K4MgMoN4 (Pban) by DFT (PBEsol) → density 3.02 g/cc
Pb3(PO4)2 (C2/c) by DFT (r2SCAN) → density 6.80 g/cc, decomposition energy ΔE_d (compound minus competing phases) -18 meV per atom, cohesive energy E_c 4.99 eV per atom; vs lab value: density = 7.38 g/cm³ (low-temperature monoclinic, single crystal, directly measured density)
SrMg2In (Cmcm) by DFT (r2SCAN) → density 3.63 g/cc, decomposition energy ΔE_d (compound minus competing phases) 16 meV per atom, cohesive energy E_c 2.21 eV per atom, electronic density of states at the Fermi level N(E_F) 0.43 per eV per atom
VO (P63/mmc) by DFT (r2SCAN) → density 5.74 g/cc, cohesive energy E_c 5.97 eV per atom; vs lab value: VO (Fm-3m): density = 5.6 g/cm³, cohesive energy = 1195 kJ/mol, or 6.193 eV per atom (heats of formation)
GdTh2Si6 (P6/mmm) by DFT (r2SCAN) → density 7.24 g/cc, decomposition energy ΔE_d (compound minus competing phases) 20 meV per atom, cohesive energy E_c 5.48 eV per atom, electronic density of states at the Fermi level N(E_F) 0.45 per eV per atom
Ra2IBrF2 (P4/nmm) by DFT (r2SCAN) → density 6.52 g/cc, decomposition energy ΔE_d (compound minus competing phases) 2 meV per atom, cohesive energy E_c 4.46 eV per atom
LuF2 (Fm-3m) by DFT (r2SCAN) → density 8.72 g/cc, decomposition energy ΔE_d (compound minus competing phases) 525 meV per atom, cohesive energy E_c 5.41 eV per atom, electronic density of states at the Fermi level N(E_F) 0.14 per eV per atom
Ba3Ir4Hg4 (I-43m) by DFT (r2SCAN) → density 11.52 g/cc, cohesive energy E_c 3.58 eV per atom, electronic density of states at the Fermi level N(E_F) 0.20 per eV per atom
ScCrF5 (C2/m) by DFT (PBEsol) → density 3.00 g/cc
ScAu2 (I4/mmm) by DFT (r2SCAN) → density 13.28 g/cc, decomposition energy ΔE_d (compound minus competing phases) -94 meV per atom, cohesive energy E_c 4.47 eV per atom, electronic density of states at the Fermi level N(E_F) 0.34 per eV per atom
Li3Fe3TiO8 (R-3m) by r²SCAN+U → density 4.09 g/cc, decomposition energy ΔE_d (compound minus competing phases) 86 meV per atom
CoHfBr5F (P21) by r²SCAN+U → density 4.57 g/cc, decomposition energy ΔE_d (compound minus competing phases) 51 meV per atom